Simulation summary

DFT-r2SCAN predicts that orthorhombic ScTaPd2Sn2 (Pmn2_1) has a VB1–VB2 splitting of 0.00 eV. r²SCAN+rVV10 predicts that triclinic C4H4O3N2 (P-1) has a VB1–VB2 splitting of 0.10 eV. r²SCAN+rVV10 gives Na2Ca3Br6Cl2 (R-3m) a VB1–VB2 splitting of 0.00 eV. DFT-r2SCAN predicts that orthorhombic SbPO4 (Cmcm) has a VB1–VB2 splitting of 0.00 eV. r²SCAN+rVV10 predicts that triclinic Tl4Ta2Se11 (P-1) has a VB1–VB2 splitting of 0.01 eV. DFT-r2SCAN gives tetragonal Tl2CdCl2F2 (I4/mmm) a VB1–VB2 splitting of 0.03 eV. DFT-r2SCAN gives Ba2CuPO (P21/m) a VB1–VB2 splitting of 0.09 eV. DFT-r2SCAN predicts that tetragonal DyLuCu2O2Se2 (P4mm) has a VB1–VB2 splitting of 0.00 eV. DFT-r2SCAN predicts that YScO2Se (P21/m) has a VB1–VB2 splitting of 0.29 eV. DFT-r2SCAN predicts that Na2TiSiS5 (Cmc21) has a VB1–VB2 splitting of 0.00 eV. r²SCAN+rVV10 predicts that monoclinic Tl2ZrBr4Cl2 (C2/m) has a VB1–VB2 splitting of 0.00 eV. r²SCAN+rVV10 predicts that triclinic C24H12F8I2N6O2 (P-1) has a VB1–VB2 splitting of 0.00 eV.